Calculated properties

In3S4 (space group Fd-3m), -2% biaxial strain in the (001) plane
functional: AM05
density of states within about 0.4 eV of the Fermi level: 0.332 states/eV per atom

MgGaAlS4 (space group Imma)
functional: r2SCAN meta-GGA
remark: without LO-TO splitting
top optical phonon: 421 cm-1

Tm(SeO3)F (space group P21/c)
functional: r2SCAN meta-GGA
remark: 4f levels left out
energy above hull: 0.0 meV/atom
density: 6.74 g/cm³

polar orthorhombic hafnium dioxide (space group Pca21), (Si_Hf + H_i) complex
functional: PBE0
transition level above valence band (+1/-1): 4.06 eV

La2Ni3IrSb4 (space group P-4m2)
functional: r2SCAN meta-GGA
electrons per atom (filled shells, Ir 5d): 8.2
band centre from the Fermi level (filled shells, Ir 5d): -2.74 eV
electrons per atom (filled shells, Sb 5s): 1.6
band centre from the Fermi level (filled shells, Sb 5s): -10.15 eV
electrons per atom (filled shells, Sb 5p): 3.5
band centre from the Fermi level (filled shells, Sb 5p): -3.94 eV

Mo3Cr2MnB4 (space group Amm2), (113)-oriented surface, Cr termination above MoB2
functional: r2SCAN meta-GGA
work function: 4.2 eV

MoFeCo6 (space group P4/mmm)
functional: r2SCAN meta-GGA
mean Bader charge (Mo): 0.63 e
mean Bader charge (Fe): 0.39 e
mean Bader charge (Co): -0.17 e

W4MoC4 (space group I4/m)
functional: PBEsol+DMFT
theoretical band gap: 0.0 eV

K3Na3MnCl8 (space group R-3m)
functional: r2SCAN+U+rVV10
energy above hull: 34 meV/atom
density: 2.19 g/cm³

Ga3AlSb3As (space group Cm)
functional: MACE-MPA-0 (machine-learned potential)
bulk modulus: 51 GPa

Y4SbP2 (space group Cmcm)
functional: r2SCAN+rVV10
field gradient Vzz (Sb): -11.8 ×10²¹ V/m²
field gradient's asymmetry (Sb): 0.80
quadrupole coupling size (Sb): 155 MHz
highest NQR line (Sb): 42.5 MHz

WMo4Al (space group C2/m)
functional: r2SCAN meta-GGA
nearest neighbours (Mo–Mo): 2.67 Å
nearest neighbours (W–Mo): 2.72 Å
nearest neighbours (Mo–Al): 2.74 Å

OsRu/a-SiO2 stack
functional: r2SCAN with HSE06 band edges
remark: a learned potential made the glass; doubtful
hole barrier: 4.789 eV

Nb4SnC2Bi (space group P-6m2)
functional: r2SCAN meta-GGA
interband ε2 (0.5 eV): 65
interband ε2 (0.75 eV): 39
interband ε2 (1 eV): 42
interband ε2 (1.25 eV): 34
interband ε2 (1.5 eV): 29
interband ε2 (2 eV): 18

LuLF (LiLuF4) (space group I41/a), at 600 K
functional: r2SCAN meta-GGA
frequency below which heat is carried in 100 nm grains (50%): 54 cm-1
frequency below which heat is carried in 100 nm grains (90%): 309 cm-1

PdNiAs (space group P-62m)
functional: HSE12s
density of states within about 0.4 eV of the Fermi level: 0.319 states/eV per atom

TiWO4 (space group P2/m)
functional: r2SCAN+U
net moment: 0.0 μB/atom

Fm-3m Cu(110) on F-43m BN(110)
functional: r2SCAN+rVV10
shortest distance across: 2.02 Å
interface dipole: -0.349 eV

TbBi2O4Br (space group P4/mmm), point defect Pb_Bi
functional: HSE06 hybrid DFT
remark: 4f levels left out
transition level above valence band (+1/0): 0.30 eV
transition level below conduction band (+1/0): 1.97 eV
transition level above valence band (0/-1): 0.50 eV
transition level below conduction band (0/-1): 1.77 eV

CoTaTe3 (space group P21/m)
functional: r2SCAN+rVV10
sizes of spin moments (with spin-orbit coupling, Co): 1.59 μB

beta-pyrochlore KOs2O6, neutral point defect V_O, O-rich
functional: r2SCAN meta-GGA
unrelaxed formation energy: 3.75 eV
change of net moment: 0.1 μB

PrY3S6 (space group P21/m), at 300 K
functional: r2SCAN meta-GGA
frequency below which heat is carried (50%): 50 cm-1
frequency below which heat is carried (90%): 123 cm-1

SrAmO4 (space group Pbcm)
functional: r2SCAN shifted to the HSE06 gap
refractive index at long wavelengths: 2.32
electronic permittivity: 5.38
refractive index at 589 nm: 2.75
birefringence at long wavelengths: 0.111
birefringence at 589 nm: 0.620
onset of direct absorption at 1 per μm: 1.86 eV

Heusler Pd2ZrAl (space group Fm-3m)
functional: r2SCAN meta-GGA
mean Bader charge (Pd): -1.42 e
mean Bader charge (Zr): 1.73 e
mean Bader charge (Al): 1.11 e

Ni3Si0.5Ga0.5 (space group Pm-3m), random alloy
functional: r2SCAN meta-GGA
volume: 11 Å³/atom

HfZnPN (space group R-3m)
functional: r2SCAN shifted to the HSE06 gap
theoretical onset above band gap: 1.16 eV
onset of direct absorption at 10 per μm: 2.71 eV
direct absorption at 589 nm: 3.2 per μm
efficiency of an ideal solar cell 0.5 μm thick by direct absorption: 8.0 %

K3SbSe3 (space group P213)
functional: r2SCAN+rVV10
energy above hull: 0.0 meV/atom
cohesive energy: 3.08 eV/atom
density: 3.45 g/cm³
formation energy with spin-orbit coupling: -1.128 eV/atom

CoNi2Cu (space group P4/mmm)
functional: DFT (PBEsol)
bulk modulus: 215 GPa

C9H8Br2O (space group P21/c)
functional: r2SCAN+SOC
valence spin splitting: 0.00 meV
valence spin splitting coefficient α: 0.00 eV Å
conduction spin splitting: 0.00 meV
conduction spin splitting coefficient α: 0.00 eV Å

RbLi6(BO3)2F (space group Pnma)
functional: r2SCAN meta-GGA
elastic constant (C44): 15.1 GPa
elastic constant (C55): 48.6 GPa
elastic constant (C66): 19.4 GPa

Y2SnI2 (space group R-3m)
functional: r2SCAN+rVV10
energy above hull: 0.0 meV/atom
cohesive energy: 4.33 eV/atom
density: 5.22 g/cm³
formation energy with spin-orbit coupling: -1.311 eV/atom

Th8Zn5Ga3Si10 (space group Amm2), (001)-oriented surface
functional: r2SCAN meta-GGA
adsorption energy of whole H2 in r2SCAN: -0.13 eV